[r²SCAN] tetragonal V4Ga5Al [#83]: cell volume V (10 atoms) = 143.6 Å³
[HSE06] orthorhombic MgZn4S4Te [#44]: unit cell volume (20 atoms) = 443.3 Å³
[r²SCAN] spinel ZnSc2O4: cell volume = 664.7 Å³, number of formula units Z = 8
[HSE06] orthorhombic Cd3PbSe4 [#47]: volume of the unit cell = 196.7 Å³, number of atoms in the cell = 8